BaSnF4 [Amm2, #38]; DFT-r2SCAN; energy spacing of the two uppermost valence bands 2.79 eV
Y6C3Te2 [C2/m, #12]; DFT-r2SCAN; Js 0.056 T; electron spin polarisation at εF -14 %
ordered Ba0.25Sr0.75 [Pmmm, #47]; DFT-r2SCAN; Pugh's ductility index (B/G) 2.10; longitudinal sound velocity 2.52 km s⁻¹; shear sound velocity 1.36 km s⁻¹; Debye velocity 1.51 km s⁻¹; TD 116 K; κ_min 0.19 W/m·K
Te-Sb-Se-S glass (11 at.% Sb, 11 at.% Se and 9 at.% S, balance Te); r2SCAN+rVV10 (remark: a learned potential made the glass); ρ 5.48 g/cm3
HfZr3O8 [I-42m]; DFT-r2SCAN; Pugh's ductility index (B/G) 2.84; longitudinal sound velocity 6.26 km s⁻¹; shear sound velocity 3.06 km s⁻¹; Debye velocity 3.44 km s⁻¹; TD 457 K; κ_min 1.4 W/m·K
C4H6ClLiO6 [P-1, #2]; r2SCAN+rVV10; modulus of rigidity (G) 6.7 GPa; Young's modulus (Y) 17.7 GPa; Poisson's ratio ν 0.31; mass density 1.81 g/cm3; inverse volume compressibility 15.4 GPa; universal anisotropy factor AU 2.8
LaPd2Bi2 [P4/nmm, #129]; r2SCAN+rVV10; Fermi-level DOS projected onto La 5d orbitals (per eV per La atom) 0.53; Fermi-level DOS projected onto La 4f orbitals (per eV per La atom) 0.12; Fermi-level DOS projected onto Pd 4d orbitals (per eV per Pd atom) 0.25; Fermi-level DOS projected onto Bi 6s orbitals (per eV per Bi atom) 0.037; Fermi-level DOS projected onto Bi 6p orbitals (per eV per Bi atom) 0.38
BaYCuFeO5 [P4mm, #99]; r2SCAN+U; average Bader charge of Ba 1.57 e; average Bader charge of Y 2.25 e; average Bader charge of Cu 1.09 e; average Bader charge of Fe 1.79 e; average Bader charge of O -1.34 e
Sc2NiZn3 [R-3m, #166]; DFT-r2SCAN; modulus of rigidity (G) 57.9 GPa; Young's modulus (Y) 147 GPa; Poisson's ratio ν 0.27; mass density 6.09 g/cm3; inverse volume compressibility 106 GPa; universal anisotropy factor AU 0.24
ordered W0.75Mo0.25SeS [P-6m2, #187], negative charge carriers (e⁻); r2SCAN + spin-orbit coupling (remark: The undoped crystal's own electrons and holes change the coefficient by 10 μV/K or more up to 10¹⁹ per cm³ at 900 K, and the second set's often at heavier doping and lower temperature too. Those values hang on the gap, and on giving electrons and holes the same relaxation time. r2SCAN usually makes a gap too narrow. HSE06 gives these bands a gap of 0.95 eV); thermopower S with 1e+18 carriers/cm³ at 600 K -575 μV K⁻¹; thermopower S with 1e+19 carriers/cm³ at 600 K -381 μV K⁻¹; thermopower S with 1e+20 carriers/cm³ at 600 K -190 μV K⁻¹; thermopower S with 1e+21 carriers/cm³ at 600 K -77 μV K⁻¹
Bi3In4S10 [P-1, #2], hydrogen interstitial; r2SCAN with HSE06 band edges; zero-phonon line for hole capture in charge state -1 1.10 eV; reorganisation energy λ for hole capture by a centre of charge -1 0.36 eV; average phonon energy for hole capture in charge state -1 26 meV; classical energy barrier for hole capture by multiphonon emission at charge -1 0.39 eV; free-to-bound emission peak (radiative hole capture, initial q = -1) 0.75 eV; emission FWHM at 300 K for hole capture in charge state -1 0.33 eV
BaMgH4 [Cmcm, #63]; DFT-r2SCAN; net magnetic moment μ 0.00 μB per atom